r²SCAN run on Ag2CuF6 (P2_1/c), at T = 300 K finished: cubic anharmonicity of the forces at classical thermal amplitudes as a percentage of the harmonic term = 25, percent of heat-carrying phonon scattering due to four-phonon processes = 15, percentage of κ_lat carried by phonon coherences = 31
r2SCAN+U run on Co2AlO4 (Imma), at T = 600 K finished: cubic anharmonicity of the forces at classical thermal amplitudes as a percentage of the harmonic term = 19, percent of heat-carrying phonon scattering due to four-phonon processes = 5, percentage of κ_lat carried by phonon coherences = 3
r²SCAN run on beta-NaGaO2, at T = 600 K finished: cubic anharmonicity of the forces at classical thermal amplitudes as a percentage of the harmonic term = 27, percent of heat-carrying phonon scattering due to four-phonon processes = 14, percentage of κ_lat carried by phonon coherences = 14
r²SCAN run on α-Zr (P6_3/mmc), at T = 300 K finished: cubic anharmonicity of the forces at classical thermal amplitudes as a percentage of the harmonic term = 15, percent of heat-carrying phonon scattering due to four-phonon processes = 4, percentage of κ_lat carried by phonon coherences = 1
r²SCAN run on Cu3VSe4 (P-43m), at 300 K finished: cubic anharmonicity of the forces at classical thermal amplitudes as a percentage of the harmonic term = 19, percent of heat-carrying phonon scattering due to four-phonon processes = 13, percentage of κ_lat carried by phonon coherences = 1
r²SCAN run on BaLa2ZnO5 (I4/mcm), at T = 300 K finished: cubic anharmonicity of the forces at classical thermal amplitudes as a percentage of the harmonic term = 16, percent of heat-carrying phonon scattering due to four-phonon processes = 10, percentage of κ_lat carried by phonon coherences = 19
r2SCAN+rVV10 run on o-SiP2 (Pbam), at T = 300 K finished: cubic anharmonicity of the forces at classical thermal amplitudes as a percentage of the harmonic term = 14, percent of heat-carrying phonon scattering due to four-phonon processes = 7, percentage of κ_lat carried by phonon coherences = 0.00
r²SCAN run on CuV2O6 (C2/c), at T = 300 K finished: cubic anharmonicity of the forces at classical thermal amplitudes as a percentage of the harmonic term = 16
r²SCAN run on YBO3 (R-3c), at T = 600 K finished: cubic anharmonicity of the forces at classical thermal amplitudes as a percentage of the harmonic term = 20, percent of heat-carrying phonon scattering due to four-phonon processes = 16, percentage of κ_lat carried by phonon coherences = 15
r2SCAN+U run on kosmochlor (NaCrSi2O6), at T = 300 K finished: cubic anharmonicity of the forces at classical thermal amplitudes as a percentage of the harmonic term = 13, percent of heat-carrying phonon scattering due to four-phonon processes = 11, percentage of κ_lat carried by phonon coherences = 5
r²SCAN run on hexagonal Pm2O3, at T = 300 K finished: cubic anharmonicity of the forces at classical thermal amplitudes as a percentage of the harmonic term = 15, percent of heat-carrying phonon scattering due to four-phonon processes = 13, percentage of κ_lat carried by phonon coherences = 5
r²SCAN run on Sn3(P2O7)2 (P2_1/c), at T = 600 K finished: cubic anharmonicity of the forces at classical thermal amplitudes as a percentage of the harmonic term = 19, percent of heat-carrying phonon scattering due to four-phonon processes = 28, percentage of κ_lat carried by phonon coherences = 47